1. Pa₃N₄Se [P4/mmm, #123]: HSE06 hybrid DFT theoretical bandgap energy 0.0 eV
2. potassium tellurate(IV) [P3̄, #147]: r2SCAN meta-GGA electron effective mass m_n* (density of states) 1.9 m_0, 300 K effective density of conduction-band states N_C 6.7e+19 cm⁻³, spacing of the two lowest CBs 0.74 eV, valence-band hole effective mass 3.2 m_0, hole density-of-states effective mass 3.2 m_0, valence band effective density of states N_v at 300 K 1.5e+20 cm⁻³
3. CeNiGe [P6₃/mmc, #194]: r2SCAN meta-GGA E_form -0.8 eV atom⁻¹
4. Hf4CN3 [P4/mmm]: DFT (PBEsol) average volume per atom 12 A^3/atom